Crystal, Theory, Remark, Result
interface of AlN with AlGaN (31.25% Al) grown on Al0.6875Ga0.3125N(0001), HSE06 with spin–orbit coupling, -, conduction band offset ΔEc (positive if lower in AlN) -1.03 eV; theoretical band gap Eg of AlN 5.46 eV; theoretical band gap Eg of Al0.3125Ga0.6875N 3.93 eV
In0.5Ga0.5P/In0.5Al0.0625Ga0.4375As0.1875P0.8125 on GaAs(001), HSE06 with spin–orbit coupling, -, conduction band offset ΔEc (positive if lower in In0.5Ga0.5P) -0.0674 eV; valence band offset ΔEv (positive if lower in In0.5Al0.0625Ga0.4375As0.1875P0.8125) -0.107 eV; theoretical band gap Eg of In0.5Ga0.5P 1.94 eV; theoretical band gap Eg of In0.5Al0.0625Ga0.4375As0.1875P0.8125 1.77 eV
interface of InAs with InAlAs (68.75% In) grown on In0.75Al0.25As(001), HSE06 with spin–orbit coupling, -, conduction band offset ΔEc (positive if lower in InAs) 0.417 eV; valence band offset ΔEv (positive if lower in In0.6875Al0.3125As) 0.205 eV; theoretical band gap Eg of InAs 0.316 eV; theoretical band gap Eg of In0.6875Al0.3125As 0.938 eV
interface of GaAs with AlPSb (18.75% Sb) grown on GaAs(110), HSE06 with spin–orbit coupling, -, conduction band offset ΔEc (positive if lower in GaAs) -0.151 eV; valence band offset ΔEv (positive if lower in AlP0.8125Sb0.1875) 0.441 eV; theoretical band gap Eg of GaAs 1.304 eV; theoretical band gap Eg of AlP0.8125Sb0.1875 1.595 eV
β-Ga2O3/β-Al1.25In0.25Ga0.5O3 on β-Al0.25Ga1.75O3(010), a dielectric-dependent hybrid with spin–orbit coupling, -, conduction band offset ΔEc (positive if lower in β-Ga2O3) 0.746 eV; theoretical band gap Eg of β-Ga2O3 5.107 eV; theoretical band gap Eg of β-Al1.25In0.25Ga0.5O3 5.965 eV
interface of AlAsP (18.75% P) with In0.4375Al0.5625As0.125P0.875 grown on GaAs(001), HSE06 with spin–orbit coupling, -, conduction band offset ΔEc (positive if lower in AlAs0.8125P0.1875) 0.084 eV; valence band offset ΔEv (positive if lower in In0.4375Al0.5625As0.125P0.875) 0.067 eV; theoretical band gap Eg of AlAs0.8125P0.1875 1.959 eV; theoretical band gap Eg of In0.4375Al0.5625As0.125P0.875 2.110 eV
Mg0.125Cd0.125Zn0.75O/Cd0.0625Zn0.9375O on In0.1875Al0.8125N(0001), HSE06 with spin–orbit coupling, -, conduction band offset ΔEc (positive if lower in Mg0.125Cd0.125Zn0.75O) 0.002 eV; theoretical band gap Eg of Mg0.125Cd0.125Zn0.75O 2.380 eV; theoretical band gap Eg of Cd0.0625Zn0.9375O 2.266 eV
interface of Al0.6875Ga0.3125As0.75P0.25 with InGaAs (12.5% In) grown on In0.625Ga0.375P(001), HSE06 with spin–orbit coupling, -, conduction band offset ΔEc (positive if lower in Al0.6875Ga0.3125As0.75P0.25) -0.345 eV; valence band offset ΔEv (positive if lower in In0.125Ga0.875As) -0.425 eV; theoretical band gap Eg of Al0.6875Ga0.3125As0.75P0.25 1.80 eV; theoretical band gap Eg of In0.125Ga0.875As 1.03 eV
interface of AlAsP (25% P) with MgS grown on Ge(110), HSE06 with spin–orbit coupling, this method failed a lab check: barrier for electrons, conduction band offset ΔEc (positive if lower in AlAs0.75P0.25) 0.296 eV
Hg0.625Mg0.375Te/MgTe on CdTe(001), HSE06 with spin–orbit coupling, -, conduction band offset ΔEc (positive if lower in Hg0.625Mg0.375Te) 1.42 eV; valence band offset ΔEv (positive if lower in MgTe) 0.747 eV; theoretical band gap Eg of Hg0.625Mg0.375Te 0.767 eV; theoretical band gap Eg of MgTe 2.93 eV
interface of In0.125Al0.8125Ga0.0625N with In0.125Al0.4375Ga0.4375N grown on GaN(0001), HSE06 with spin–orbit coupling, -, conduction band offset ΔEc (positive if lower in In0.125Al0.8125Ga0.0625N) -0.476 eV; theoretical band gap Eg of In0.125Al0.8125Ga0.0625N 4.217 eV; theoretical band gap Eg of In0.125Al0.4375Ga0.4375N 3.548 eV
Sr0.5Pb0.5TiO3/LaAl0.75Lu0.25O3 on SrTiO3(001), a dielectric-dependent hybrid with spin–orbit coupling, this method failed a lab check: barrier for electrons, conduction band offset ΔEc (positive if lower in Sr0.5Pb0.5TiO3) 2.707 eV
interface of In0.4375Al0.5625As0.25P0.75 with Al0.0625Ga0.9375As0.875P0.125 grown on GaAs(001), HSE06 with spin–orbit coupling, -, conduction band offset ΔEc (positive if lower in In0.4375Al0.5625As0.25P0.75) -0.0905 eV; valence band offset ΔEv (positive if lower in Al0.0625Ga0.9375As0.875P0.125) -0.532 eV; theoretical band gap Eg of In0.4375Al0.5625As0.25P0.75 2.08 eV; theoretical band gap Eg of Al0.0625Ga0.9375As0.875P0.125 1.46 eV
interface of Ge with SiGe (65.625% Ge) grown on Si0.5Ge0.5(110), HSE06 with spin–orbit coupling, -, conduction band offset ΔEc (positive if lower in Ge) -0.0314 eV; valence band offset ΔEv (positive if lower in Si0.34375Ge0.65625) 0.363 eV; theoretical band gap Eg of Ge 0.548 eV; theoretical band gap Eg of Si0.34375Ge0.65625 0.880 eV
Si0.5Ge0.5/Si0.8125Ge0.1875 on Ge(001), HSE06 with spin–orbit coupling, -, conduction band offset ΔEc (positive if lower in Si0.5Ge0.5) -0.293 eV; valence band offset ΔEv (positive if lower in Si0.8125Ge0.1875) 0.138 eV; theoretical band gap Eg of Si0.5Ge0.5 0.668 eV; theoretical band gap Eg of Si0.8125Ge0.1875 0.513 eV
Al0.9375Ga0.0625N/Al0.625Ga0.375N on GaN(0001), HSE06 with spin–orbit coupling, -, conduction band offset ΔEc (positive if lower in Al0.9375Ga0.0625N) -0.479 eV; theoretical band gap Eg of Al0.9375Ga0.0625N 4.93 eV; theoretical band gap Eg of Al0.625Ga0.375N 4.31 eV
interface of La0.5Bi0.5Al0.75Sc0.25O3 with LaAlO3 grown on La0.5Bi0.5Al0.75Sc0.25O3(001), a dielectric-dependent hybrid with spin–orbit coupling, this method failed a lab check: barrier for electrons, conduction band offset ΔEc (positive if lower in La0.5Bi0.5Al0.75Sc0.25O3) 1.254 eV
interface of Hg0.5625Zn0.3125Mg0.125Se with CdS grown on InP(001), HSE06 with spin–orbit coupling, -, conduction band offset ΔEc (positive if lower in Hg0.5625Zn0.3125Mg0.125Se) 0.507 eV; valence band offset ΔEv (positive if lower in CdS) 0.786 eV; theoretical band gap Eg of Hg0.5625Zn0.3125Mg0.125Se 0.799 eV; theoretical band gap Eg of CdS 2.09 eV
interface of BiAl0.75Sc0.25O3 with AgSbO3 grown on AgSbO3(001), a dielectric-dependent hybrid with spin–orbit coupling, this method failed a lab check: barrier for electrons, conduction band offset ΔEc (positive if lower in BiAl0.75Sc0.25O3) -2.059 eV
interface of GaAs0.125P0.4375Sb0.4375 with CdS grown on InP(110), HSE06 with spin–orbit coupling, this method failed a lab check: barrier for electrons, conduction band offset ΔEc (positive if lower in GaAs0.125P0.4375Sb0.4375) -0.443 eV
In0.3125Ga0.6875As0.5P0.5/In0.1875Ga0.8125As0.8125P0.1875 on GaAs(001), HSE06 with spin–orbit coupling, -, conduction band offset ΔEc (positive if lower in In0.3125Ga0.6875As0.5P0.5) -0.0911 eV; valence band offset ΔEv (positive if lower in In0.1875Ga0.8125As0.8125P0.1875) -0.136 eV; theoretical band gap Eg of In0.3125Ga0.6875As0.5P0.5 1.46 eV; theoretical band gap Eg of In0.1875Ga0.8125As0.8125P0.1875 1.23 eV
interface of GaSb with In0.375Ga0.625As0.3125Sb0.6875 grown on GaSb(110), HSE06 with spin–orbit coupling, -, conduction band offset ΔEc (positive if lower in GaSb) -0.397 eV; valence band offset ΔEv (positive if lower in In0.375Ga0.625As0.3125Sb0.6875) 0.116 eV; theoretical band gap Eg of GaSb 0.593 eV; theoretical band gap Eg of In0.375Ga0.625As0.3125Sb0.6875 0.312 eV
MgS0.4375Se0.5625/MgS0.5Se0.375Te0.125 on MgS0.5Se0.375Te0.125(001), HSE06 with spin–orbit coupling, -, conduction band offset ΔEc (positive if lower in MgS0.4375Se0.5625) 0.0148 eV; valence band offset ΔEv (positive if lower in MgS0.5Se0.375Te0.125) -0.688 eV; theoretical band gap Eg of MgS0.4375Se0.5625 3.75 eV; theoretical band gap Eg of MgS0.5Se0.375Te0.125 3.08 eV
interface of InAsP (56.25% P) with In0.375Al0.5625Ga0.0625As0.9375P0.0625 grown on InP(001), HSE06 with spin–orbit coupling, -, conduction band offset ΔEc (positive if lower in InAs0.4375P0.5625) 0.533 eV; valence band offset ΔEv (positive if lower in In0.375Al0.5625Ga0.0625As0.9375P0.0625) 0.087 eV; theoretical band gap Eg of InAs0.4375P0.5625 0.896 eV; theoretical band gap Eg of In0.375Al0.5625Ga0.0625As0.9375P0.0625 1.516 eV
interface of SrHfO3 with KNbO3 grown on KNbO3(001), a dielectric-dependent hybrid with spin–orbit coupling, this method failed a lab check: barrier for electrons, conduction band offset ΔEc (positive if lower in SrHfO3) -3.054 eV
Al0.5625Ga0.4375N/Al0.6875Ga0.3125N on AlN(0001), HSE06 with spin–orbit coupling, -, conduction band offset ΔEc (positive if lower in Al0.5625Ga0.4375N) 0.182 eV; theoretical band gap Eg of Al0.5625Ga0.4375N 4.539 eV; theoretical band gap Eg of Al0.6875Ga0.3125N 4.797 eV
interface of InAsP (62.5% P) with InP grown on InP(001), HSE06 with spin–orbit coupling, -, conduction band offset ΔEc (positive if lower in InAs0.375P0.625) 0.176 eV; valence band offset ΔEv (positive if lower in InP) 0.253 eV; theoretical band gap Eg of InAs0.375P0.625 0.956 eV; theoretical band gap Eg of InP 1.384 eV
Al0.5Ga0.5P/GaP on Al0.5Ga0.5P(001), HSE06 with spin–orbit coupling, -, conduction band offset ΔEc (positive if lower in Al0.5Ga0.5P) 0.263 eV; valence band offset ΔEv (positive if lower in GaP) -0.315 eV; theoretical band gap Eg of Al0.5Ga0.5P 2.233 eV; theoretical band gap Eg of GaP 2.182 eV
interface of AgTaO3 with LaGaO3 grown on LaGaO3(001), a dielectric-dependent hybrid with spin–orbit coupling, this method failed a lab check: barrier for electrons, conduction band offset ΔEc (positive if lower in AgTaO3) 1.854 eV
interface of Ge with Al0.1875Ga0.8125As0.75Sb0.25 grown on GaAs(110), HSE06 with spin–orbit coupling, this method failed a lab check: barrier for electrons, conduction band offset ΔEc (positive if lower in Ge) 0.196 eV
interface of AlGaN (43.75% Al) with AlGaN (68.75% Al) grown on AlN(0001), HSE06 with spin–orbit coupling, -, conduction band offset ΔEc (positive if lower in Al0.4375Ga0.5625N) 0.346 eV; theoretical band gap Eg of Al0.4375Ga0.5625N 4.265 eV; theoretical band gap Eg of Al0.6875Ga0.3125N 4.797 eV
interface of InAlAs (56.25% In) with AlAsSb (68.75% Sb) grown on InP(001), HSE06 with spin–orbit coupling, -, conduction band offset ΔEc (positive if lower in In0.5625Al0.4375As) 0.472 eV; valence band offset ΔEv (positive if lower in AlAs0.3125Sb0.6875) -0.441 eV; theoretical band gap Eg of In0.5625Al0.4375As 1.293 eV; theoretical band gap Eg of AlAs0.3125Sb0.6875 1.324 eV